DFT results

Formula & Symmetry & Method & Result & experiment \\
\hline
BaCdH4 & Pnma & DFT (r2SCAN) & density 4.56 g/cm^3; energy relative to competing phases -8 meV per atom; cohesive energy per atom 2.41 eV/atom & - \\
rhombohedral Cu2TiCl6 & #146 & r²SCAN+D3(BJ) & density 3.316 g/cm^3; average distance from each atom to its closest neighbor 2.226 Å; a 6.241 Å; c-axis length 17.27 Å; mean bond length between the Ti site and its 6 nearest neighbours 2.365 Å & - \\
rock-salt HfN & Fm-3m & DFT (r2SCAN) & density 13.86 g/cm^3; energy relative to competing phases 37 meV per atom; D(E_F) 0.30 per eV per atom & density = 13.8 g/cm³ \\
orthorhombic HfTa2O7 & #62 & r²SCAN+rVV10 & density 8.92 g/cm^3; energy relative to competing phases 22 meV per atom; cohesive energy per atom 7.66 eV/atom & - \\